| Compound | Method | Remark | Result |
|---|---|---|---|
| amorphous ZrHfYTiOx (Zr:Hf:Y:Ti = 47:29:19:5) | r2SCAN+rVV10 | a learned potential made the glass | harmonic c_V at 100 K 0.152 kJ/(kg K); harmonic c_V at 150 K 0.235 kJ/(kg K); harmonic c_V at 200 K 0.301 kJ/(kg K); harmonic c_V at 250 K 0.349 kJ/(kg K); harmonic c_V at 300 K 0.383 kJ/(kg K); harmonic c_V at 400 K 0.426 kJ/(kg K) |
| amorphous Mg60Ni21Al19 | r2SCAN | a learned potential made the glass | harmonic c_V at 500 K 0.753 kJ/(kg K); harmonic c_V at 600 K 0.761 kJ/(kg K) |
| amorphous silicon zirconium oxide (Si0.87Zr0.13O2) | r2SCAN+rVV10 | a learned potential made the glass; the cells have voids | harmonic c_V at 100 K 0.249 kJ/(kg K); harmonic c_V at 150 K 0.384 kJ/(kg K); harmonic c_V at 200 K 0.497 kJ/(kg K); harmonic c_V at 250 K 0.590 kJ/(kg K); harmonic c_V at 300 K 0.669 kJ/(kg K); harmonic c_V at 400 K 0.788 kJ/(kg K) |
| amorphous Si84B16 oxide | r2SCAN+rVV10 | a learned potential made the glass | harmonic c_V at 100 K 0.270 kJ/(kg K); harmonic c_V at 150 K 0.419 kJ/(kg K); harmonic c_V at 200 K 0.546 kJ/(kg K); harmonic c_V at 250 K 0.655 kJ/(kg K); harmonic c_V at 300 K 0.749 kJ/(kg K); harmonic c_V at 400 K 0.895 kJ/(kg K) |
| amorphous Nb11Te89 oxide | r2SCAN+rVV10 | a learned potential made the glass | harmonic c_V at 100 K 0.186 kJ/(kg K); harmonic c_V at 150 K 0.258 kJ/(kg K); harmonic c_V at 200 K 0.312 kJ/(kg K); harmonic c_V at 250 K 0.351 kJ/(kg K); harmonic c_V at 300 K 0.380 kJ/(kg K); harmonic c_V at 400 K 0.417 kJ/(kg K) |
| amorphous SiLaZrOx (Si:La:Zr = 39:31:30) | r2SCAN+rVV10 | a learned potential made the glass | harmonic c_V at 500 K 0.550 kJ/(kg K); harmonic c_V at 600 K 0.574 kJ/(kg K) |
| amorphous Y-Al-Hf-O-N (cation ratio Y:Al:Hf = 38:34:28, N/(N+O) = 0.44) | r2SCAN+rVV10 | a learned potential made the glass | harmonic c_V at 500 K 0.456 kJ/(kg K); harmonic c_V at 600 K 0.472 kJ/(kg K) |
| amorphous Al50Si50 oxynitride with 35% N | r2SCAN+rVV10 | a learned potential made the glass | harmonic c_V at 100 K 0.214 kJ/(kg K); harmonic c_V at 150 K 0.376 kJ/(kg K); harmonic c_V at 200 K 0.520 kJ/(kg K); harmonic c_V at 250 K 0.642 kJ/(kg K); harmonic c_V at 300 K 0.743 kJ/(kg K); harmonic c_V at 400 K 0.890 kJ/(kg K) |
| amorphous Al47Si29P15Li9 oxide | r2SCAN+rVV10 | a learned potential made the glass | harmonic c_V at 500 K 1.02 kJ/(kg K); harmonic c_V at 600 K 1.08 kJ/(kg K) |
| amorphous ZrWOx (Zr:W = 60:40) | r2SCAN+rVV10 | a learned potential made the glass | harmonic c_V at 500 K 0.447 kJ/(kg K); harmonic c_V at 600 K 0.464 kJ/(kg K) |
| amorphous Ge–Sb–Se (31 at.% Ge, 14 at.% Sb and 55 at.% Se) | r2SCAN+rVV10 | a learned potential made the glass | harmonic c_V at 500 K 0.295 kJ/(kg K); harmonic c_V at 600 K 0.297 kJ/(kg K) |
| amorphous SiB3 (ρ = 2.494 g/cm³) | r2SCAN+rVV10 | a learned potential made the glass | harmonic c_V at 500 K 1.31 kJ/(kg K); harmonic c_V at 600 K 1.40 kJ/(kg K) |